Computed values

| crystal | space group | functional | remark | result |
|---|---|---|---|---|
| ZrTiSnSe6 | P3m1 | HSE06+D3(BJ) | - | unit cell volume 206.1 Å³; number of atoms in the cell 9 |
| BaLa2NbN4 | Cmcm | r2SCAN | - | cell volume 600.0 Å³; number of formula units Z 4 |
| HfSi3O8 | C2/m | PBEsol | - | unit cell volume 213.6 Å³; number of formula units Z 2 |
| WRuO4 | Cmmm | PBEsol | - | unit cell volume 128.3 Å³; number of formula units Z 2 |
| half-Heusler HfCoSb | - | r2SCAN | - | cell volume (12 atoms) 219.1 Å³; volume per atom 18.26 Å³ |
| CrFeRh2 | Pmmm | SevenNet-0 (machine-learned potential) | doubtful: it relaxed to a cell whose proportions differ from the given one's by over 8% | unit cell volume (4 atoms) 54.63 Å³; volume per atom 13.66 Å³ |
| BaFeInF7 | C2/c | PBE+U | - | volume of the conventional unit cell (Z = 4) 601.2 Å³; volume per atom 15.03 Å³ |
| Y4GeO8 | C2/m | r2SCAN | - | unit-cell volume (26 atoms) 364.0 Å³; volume per atom 14.00 Å³ |
| LuSbI6 | C2 | rVV10 | - | unit cell volume 663.7 Å³; number of formula units Z 2; volume per atom 41.48 Å³ |
| ZnO | P42/mmc | CHGNet 0.3.0 (machine-learned potential) | - | unit cell volume 49.40 Å³; number of atoms in the cell 4; volume per atom 12.35 Å³ |
| BaPt2Ga2 | P21/c | r2SCAN | - | unit cell volume (Z = 4) 458.0 Å³; volume per atom 22.90 Å³ |
| Rb4Li2BiSb | Amm2 | LDA | - | cell volume V 589.3 Å³; number of atoms in the cell 16 |